Pt2CuAl in I4/mmm by DFT (r2SCAN) -> lowest optical phonon at the zone centre (negative if imaginary) 96.69 cm⁻¹, mean linear thermal expansion coefficient at 300 K 9.762 10⁻⁶/K, mean Grüneisen parameter at 300 K 2.259, heat capacity at constant pressure at 300 K 96.08 J/(mol K), entropy at 298.15 K 136.32 J/(mol K)
Co5Ge in P-3m1, #164, at 5 GPa by PBEsol+DMFT -> electronic heat capacity coefficient γ 153.18 mJ/(mol K²)